First-principles data

ordered Ga2.5Al0.5N2P (space group P3m1) was studied in PET-MAD-S 1.6 (machine-learned potential), where its unit-cell volume equals 166.0 Å³ and its number of atoms in the cell equals 12.
Within PBE, the lanthanum yttrium cobalt germanide LaYCo2Ge4 (space group Immm) is found to have a unit-cell volume of 590.4 Å³ and a number of atoms in the cell of 32.
Within r2SCAN, intermetallic Ag8Al (space group I4/mmm) is found to have a unit-cell volume of 306.4 Å³ and a number of formula units Z of 2.
MoH3F3 (space group R3m) was studied in r²SCAN+D3(BJ), where its unit-cell volume (hexagonal axes) equals 172.8 Å³ and its number of atoms in the cell equals 21.
Within r²SCAN+rVV10, the sodium manganese aluminum oxide NaMn2AlO6 (space group C2/m) is found to have a unit-cell volume (20 atoms) of 229.4 Å³ and a volume per atom of 11.47 Å³.
intermetallic Fe2CoNi4 (space group Imm2) was studied in PBEsol, where its unit-cell volume (14 atoms) equals 148.7 Å³.
In5P2AsBi2 (space group R3m) was studied in HSE06, where its unit-cell volume (hexagonal axes) equals 928.2 Å³ and its number of formula units Z equals 3.
intermetallic RuCo3Ni3Zn (space group Fmm2) was studied in PBEsol, where its unit-cell volume (64 atoms) equals 700.3 Å³.
ordered Hf1.5Ti0.5Pd (space group P4mm) was studied in TM, where its unit-cell volume (6 atoms) equals 108.9 Å³ and its volume per atom equals 18.15 Å³.
Within r2SCAN, Pd2CuAg5 (space group Pbam) is found to have a unit-cell volume of 254.9 Å³ and a number of atoms in the cell of 16.
Within r2SCAN, MgAg4Cd3 (space group Im-3m) is found to have a unit-cell volume of 297.6 Å³ and a number of atoms in the cell of 16.
Hf2Pt3 (space group I4/mmm) was studied in r2SCAN, where its unit-cell volume equals 176.1 Å³, its number of formula units Z equals 2 and its volume per atom equals 17.61 Å³.
Within r2SCAN, Y2Cu3InGa4 (space group P-4m2) is found to have a unit-cell volume (10 atoms) of 179.0 Å³.
Within LDA, Ga3AlP2As2 (space group Pm) is found to have a unit-cell volume of 167.9 Å³, a number of formula units Z of 1 and a volume per atom of 20.98 Å³.
Within PBE, intermetallic Er2CoGa8 (space group P4/mmm) is found to have a unit-cell volume of 197.4 Å³ and a number of atoms in the cell of 11.
Within r²SCAN+D3(BJ)-ATM, Au2RbPSe4 (space group I222) is found to have a unit-cell volume (Z = 2) of 457.2 Å³ and a volume per atom of 28.57 Å³.
Within MACE-MPA-0 (machine-learned potential), ZrAlSe (space group P4/nmm) is found to have a unit-cell volume (Z = 2) of 119.0 Å³.
the barium tin fluoride BaSnF4 (space group P4/nmm) was studied in rev-vdW-DF2, where its unit-cell volume equals 208.9 Å³ and its number of atoms in the cell equals 12.
ScBi2SbSe6 (space group R3m) was studied in LDA, where its unit-cell volume (hexagonal axes, Z = 3) equals 773.6 Å³.
InGa3S4 (space group P3m1) was studied in r²SCAN+D3(BJ), where its unit-cell volume (8 atoms) equals 181.0 Å³.
InBNP (space group P3m1) was studied in PBEsol, where its unit-cell volume equals 54.83 Å³ and its number of atoms in the cell equals 4.
Within r²SCAN+rVV10, BaAuSn2As (space group Cmcm) is found to have a unit-cell volume (Z = 4) of 567.4 Å³ and a volume per atom of 28.37 Å³.
In3Al3P5Bi (space group Cm) was studied in HSEsol, where its unit-cell volume equals 579.1 Å³ and its number of formula units Z equals 2.
Within r2SCAN, NbRu6Ga5 (space group Cmmm) is found to have a unit-cell volume of 332.2 Å³, a number of formula units Z of 2 and a volume per atom of 13.84 Å³.
Within MS2, orthorhombic RhLaO3 is found to have a unit-cell volume (20 atoms) of 248.2 Å³.
Within r²SCAN+rVV10, the potassium copper selenide KCuSe (space group Pnma) is found to have a unit-cell volume of 300.6 Å³, a number of atoms in the cell of 12 and a volume per atom of 25.05 Å³.
Sc3Co2NiSn3 (space group P-62m) was studied in r2SCAN, where its unit-cell volume equals 157.4 Å³, its number of atoms in the cell equals 9 and its volume per atom equals 17.49 Å³.
Na3AsO2S2 (space group Cm) was studied in r²SCAN+rVV10, where its unit-cell volume (16 atoms) equals 300.5 Å³.
sulvanite NbCu3Te4 (space group P-43m) was studied in r²SCANh, where its unit-cell volume (Z = 1) equals 213.1 Å³ and its volume per atom equals 26.64 Å³.
the rubidium platinum sulfide Rb2Pt3S4 (space group Fmmm) was studied in r2SCAN, where its unit-cell volume equals 914.4 Å³ and its number of formula units Z equals 4.
Within PET-OMat-S (machine-learned potential), Zr3P2S3 (space group P-62m) is found to have a unit-cell volume of 160.5 Å³ and a number of formula units Z of 1.
intermetallic Ta2RuNiSn2 (space group I-42d) was studied in HSE12s, where its unit-cell volume (Z = 4) equals 440.9 Å³.